## Pt3Zn (I4/mmm)
PBEsol results
unit-cell volume (8 atoms): 117.1 Å³

## RbNaO8Br2 (R3m, rhombohedral)
MACE-MPA-0+D3(BJ) (machine-learned potential) results
volume of the conventional unit cell (hexagonal axes, 36 atoms): 686.0 Å³

## KAu2In (Cmcm, orthorhombic)
r²SCAN results
unit cell volume: 395.8 Å³
number of formula units Z: 4

## L10 MnPd
LDA results
remark: not the ground state
unit cell volume: 27.75 Å³
number of atoms in the cell: 2

## ZrSi6 (R-3m, rhombohedral)
r²SCAN results
volume of the unit cell (hexagonal axes): 403.2 Å³
number of atoms in the cell: 21

## WReO6 (Pmma, orthorhombic)
PBEsol results
cell volume: 214.7 Å³
number of formula units Z: 2
volume per atom: 13.42 Å³

## Mg2SnS4 (Cmc21)
r²SCAN results
unit-cell volume (Z = 4): 568.9 Å³

## NbN (Fm-3m)
PBE results
cell volume V (8 atoms): 88.29 Å³
volume per atom: 11.04 Å³

## BaGeO2 (P-1, triclinic)
r²SCAN results
cell volume: 1470 Å³
number of formula units Z: 20
volume per atom: 18.38 Å³

## AgInSe2 (R-3m, rhombohedral)
r²SCAN results
conventional cell volume (hexagonal axes): 270.8 Å³
number of atoms in the cell: 12

## LaZrNi4Ga2 (P-6m2, hexagonal)
PBEsol results
cell volume V: 125.9 Å³
number of atoms in the cell: 8
volume per atom: 15.74 Å³

## TaW5Cr (Fmm2, orthorhombic)
PBEsol results
unit cell volume: 429.8 Å³
number of atoms in the cell: 28
volume per atom: 15.35 Å³

## ZrV2CrC4 (R3m, rhombohedral)
PBEsol results
unit cell volume (hexagonal axes): 229.2 Å³
number of atoms in the cell: 24

## AuGaSe2 (I-42m)
PBEsol results
cell volume V (16 atoms): 412.8 Å³

## SnSi3Ge4 (Pm, monoclinic)
PET-OMat-S (machine-learned potential) results
volume of the unit cell: 190.6 Å³
number of formula units Z: 1
volume per atom: 23.83 Å³

## marcasite-type FeP2
SevenNet-0 (machine-learned potential) results
volume of the conventional unit cell (6 atoms): 76.25 Å³

## Fe2AlGe (Fmm2, orthorhombic)
PBEsol results
volume of the unit cell (64 atoms): 729.0 Å³
volume per atom: 11.39 Å³

## VAlB4 (P6/mmm)
r²SCAN results
unit cell volume (Z = 1): 48.96 Å³
volume per atom: 8.160 Å³

## AlN (F-43m)
LDA results
volume of the unit cell (Z = 4): 81.36 Å³

## Mg3PN3 (P63/mmc, hexagonal)
AM05 results
unit cell volume (Z = 2): 186.8 Å³
volume per atom: 13.34 Å³

## TiMoS4 (P-6m2, hexagonal)
GFN1-xTB (tight binding) results
remark: doubtful: it relaxed to a cell whose proportions differ from the given one's by over 8%
cell volume V: 105.6 Å³
number of formula units Z: 1
volume per atom: 17.61 Å³

## AgP2BiSe6 (R-3, rhombohedral)
PET-OMat-S+D3(BJ) (machine-learned potential) results
unit-cell volume (hexagonal axes): 1492 Å³
number of atoms in the cell: 60

## delafossite LuAgO2
r²SCAN results
unit cell volume (hexagonal axes, Z = 3): 187.2 Å³
volume per atom: 15.60 Å³

## KNaAgP (P21/m, monoclinic)
r²SCAN+rVV10 results
unit cell volume: 195.4 Å³
number of atoms in the cell: 8

## ZrTaGaC (P-3m1, trigonal)
HSE06 results
cell volume (8 atoms): 123.4 Å³

## CrIrCoPb (F-43m)
PBE results
unit cell volume: 250.1 Å³
number of formula units Z: 4

## LiCuI2 (I-42d, tetragonal)
r²SCAN+rVV10 results
unit cell volume: 466.4 Å³
number of atoms in the cell: 16
volume per atom: 29.15 Å³

## Hf3S3Se2Te (R3)
LDA results
cell volume (hexagonal axes): 622.9 Å³
number of atoms in the cell: 27

## B1 TaC
PBE results
unit cell volume: 88.65 Å³
number of formula units Z: 4

## TeS2 (R-3m, rhombohedral)
LDA results
volume of the unit cell (hexagonal axes, 9 atoms): 211.3 Å³

## MgHfSi (P63/mmc, hexagonal)
PBEsol results
unit cell volume (6 atoms): 104.2 Å³
volume per atom: 17.36 Å³

## Zr11VO24 (Pmm2)
CHGNet 0.3.0 (machine-learned potential) results
unit cell volume (36 atoms): 419.3 Å³